Simulation summary

When CaPSY (space group R3m, rhombohedral) is calculated with r²SCAN shifted to the HSE06 gap, the calculated E_onset − Eg is 0.73 eV, the direct optical absorption onset E_onset at 10 μm⁻¹ is 2.29 eV, the absorption coefficient at 589 nm from direct transitions is 5.9 per μm and the ideal solar cell efficiency for a 0.5 μm thick absorber with direct absorption only is 12.7 %.
We ran r²SCAN+rVV10 shifted to the HSE06 gap on CsInP₂Rb₂ (space group Ibam, orthorhombic) and found that its calculated E_onset − Eg is 0.18 eV, its direct optical absorption onset E_onset at 10 μm⁻¹ is 2.25 eV, its absorption coefficient at 589 nm from direct transitions is 8.0 per μm and its ideal solar cell efficiency for a 0.5 μm thick absorber with direct absorption only is 27.5 %.